[MACE-MPA-0+D3(BJ) (machine-learned potential)] ordered Hf0.5Zr0.5O2 (P-4m2): unit-cell volume (6 atoms) = 67.85 Å³, volume per atom = 11.31 Å³